First-principles data

| Crystal | Space group | System | Theory | Remark | Result | observed |
|---|---|---|---|---|---|---|
| AuZn5 | P-62m | - | r²SCAN | - | elastic constant C11 185 GPa; elastic constant C12 63.5 GPa; elastic constant C13 83.9 GPa; elastic constant C33 172 GPa; elastic constant C44 57.1 GPa | - |
| HoH3 | P-3c1 | electrons | r2SCAN with spin–orbit coupling | The undoped crystal's own electrons and holes change the coefficient by 10 μV/K or more up to 10¹⁹ per cm³ at 300 K, up to 10²⁰ at 600 K and up to 10²⁰ at 900 K, and the second set's often at heavier doping and lower temperature too. Those values, of which some even have their sign reversed, hang on the gap, and on giving electrons and holes the same relaxation time. r2SCAN usually makes a gap too narrow. In the DFT code and without spin-orbit coupling, HSE06 gives these bands a gap of 0.18 eV | peak thermoelectric power factor per relaxation time at 900 K for a thermopower magnitude of 100 μV/K or more 11 ×10¹⁰ W/(m K² s) | - |
| monoclinic hafnium(IV) oxide | - | carbon dopant on an oxygen site, site 4e at 0.43 0.17 0.66 | HSE | - | charge-state transition level (+4/+3) referenced to the VBM 2.32 eV; charge-state transition level (+4/+3) under the CBM 3.40 eV; charge-state transition level (−1/−2) referenced to the VBM 3.56 eV; charge-state transition level (−1/−2) under the CBM 2.15 eV | - |
| Y2NiOs3 | P6_3/mmc | - | r²SCAN | - | volume per atom 17.3 Å³/atom | - |
| YNiAu4 | F-43m | on the lattice of YPdAu4 | PBEsol+DMFT | - | highest long-lived on-site d-electron moment in the paramagnetic (PM) phase 0.696 μB; highest instantaneous on-site magnetic moment of the d electrons 1.014 μB | - |
| melt-quenched amorphous SiO2–K2O (82.4 mol% SiO2, 17.6 mol% K2O) | - | - | r2SCAN+rVV10 | a learned potential made the glass; the cells have voids | volumetric mass density 2.27 g cm⁻³ | - |
| CoF2 | Pbcn | - | r2SCAN+U | - | critical temperature for antiferromagnetic order 44 K; magnetic ordering temperature in the mean-field approximation 58 K; Weiss constant θ -52 K; total magnon bandwidth W_mag 11 meV; maximum spin wave speed c_max 3.0 km/s | CoF2 (P42/mnm): Néel temperature 37.7 K (specific heat anomaly), Curie-Weiss temperature -53 K |
| C4H16Cl6N2Pt | Immm | -1.6% uniaxial strain along [100] | r2SCAN+rVV10 | - | energy relative to the unstrained structure 0.231 meV atom⁻¹; uniaxial stress (tension positive) -0.363 GPa | - |
| LuTiSbO6 | P312 | - | GGA-PBEsol | - | elastic stiffness constant C33 191.2 GPa; elastic stiffness constant C44 89.47 GPa; Poisson's ratio (Voigt–Reuss–Hill average) 0.294; longitudinal sound velocity vl (polycrystalline) 6.299 km/s; aggregate shear-wave velocity VS 3.403 km/s; ΘD (elastic) 492.6 K | - |
| Ni4InSb12 | Im-3 | - | r²SCAN | - | unscreened free-carrier plasma energy ħω_p 3.91 eV; energy of the lowest plasmon mode 15.47 eV; total solar absorptance of an opaque surface 36 %; T_lum (film thickness 10 nm) 14 %; ⟨ε2^inter⟩ (800–2500 nm) 44 | - |
| tetragonal barium trisulfide (001) deposited on cubic lead selenide (100) | - | - | r2SCAN+rVV10 with HSE06 band edges | - | valence band offset Ev(film) − Ev(substrate) -1.82 eV | - |
| cobalt disilicide (111)/1L palladium diselenide contact | - | - | r2SCAN+rVV10 | the sheet didn't stay whole | unrelaxed work of separation W_sep 2.422 J m-2; sheet-to-surface distance 2.215 Å; contact work function 5.291 eV; ΔE_vac on adding the sheet -0.158 eV | - |
| BiAlO3 | Pcca | free carriers (electrons) | r2SCAN with spin–orbit coupling | - | maximum PF/τ at 300 K 2.7 ×10¹⁰ W/(m K² s); maximum PF/τ at 600 K 7.1 ×10¹⁰ W/(m K² s); maximum PF/τ at 900 K 12 ×10¹⁰ W/(m K² s) | - |
| Cu2ZrTe2Se | C2/m | free carriers (electrons) | r2SCAN with spin–orbit coupling | The undoped crystal's own electrons and holes change the coefficient by 10 μV/K or more up to 10¹⁸ per cm³ at 300 K, up to 10¹⁹ at 600 K and up to 10²⁰ at 900 K, and the second set's often at heavier doping and lower temperature too. Those values, of which some even have their sign reversed, hang on the gap, and on giving electrons and holes the same relaxation time. r2SCAN usually makes a gap too narrow. HSE06 gives these bands a gap of 0.60 eV | Seebeck coefficient at 300 K and a carrier concentration of 1e+18 cm⁻³ -445 μV K⁻¹; Seebeck coefficient at 300 K and a carrier concentration of 1e+19 cm⁻³ -326 μV K⁻¹; Seebeck coefficient at 300 K and a carrier concentration of 1e+20 cm⁻³ -142 μV K⁻¹; Seebeck coefficient at 300 K and a carrier concentration of 1e+21 cm⁻³ -15 μV K⁻¹ | - |
| Ta2OCl8 | C2/m | - | r2SCAN+rVV10 | - | effective mass of holes in the b direction 1.9 m_0; hole effective mass at 15° from the c* axis 4.0 m_0; mh* (15° from a) 11 m_0 | - |
| Sc3Pt2Ga3 | P-62m | - | MACE-MPA-0 (machine-learned potential) | - | softest optical mode frequency at q = 0 (negative if unstable) 72.68 cm^-1 | - |
| Mg2ZnO3 | Cmc2_1 | magnesium vacancy, in the growth that favours it most | r2SCAN with HSE06 band edges | - | formation energy with the Fermi level at midgap 3.36 eV | - |
| W2FeB2 | P4/mbm | copper dopant on an iron site, 1 in 6 | r²SCAN | - | lattice constant a 5.761 Å; c-axis lattice parameter 3.156 Å; mean dopant-site bond length (CN = 4) 2.333 Å; relative change in mean atomic volume 0.246 % | - |
| NaCeO(PO4) | C2/c | - | r²SCAN | - | energy separation to the next conduction band 0.00 eV; mh 2.7 m_0; hole DOS effective mass 7.3 m_0; effective density of states at the valence band edge at 300 K 4.9e+20 cm^-3; energy spacing of the two uppermost valence bands 0.21 eV | - |
| Rb7O2I3 | Cmmm | - | r2SCAN+rVV10 | - | energy above the hull (EAH) 9 meV atom⁻¹; cohesive energy 2.77 eV per atom; crystal density 3.98 g cm⁻³; spin-orbit-corrected formation energy per atom -1.439 eV per atom | - |
| Ba4AgCuO6 | Cmcm | - | r²SCAN | - | calculated minimum direct band gap 1.53 eV | - |
| Be3ZnSeTe3 | Pm | - | HSE03 | - | volume per atom 22.6 Å³/atom | - |
| stillwellite-type PrGeBO5 | P3_1 | - | r²SCAN | signs depend on the cell's orientation | optical-phonon contribution to the Pockels tensor element r22 -0.20 pm/V; optical-phonon contribution to the Pockels tensor element r51 -0.17 pm/V; optical-phonon contribution to the Pockels tensor element r33 0.00 pm/V; optical-phonon contribution to the Pockels tensor element r11 0.08 pm/V; optical-phonon contribution to the Pockels tensor element r41 -0.25 pm/V; optical-phonon contribution to the Pockels tensor element r13 0.06 pm/V | - |
| TiIrSi | Pnma | (111) surface | r²SCAN | - | surface formation energy 2.39 J m-2 | - |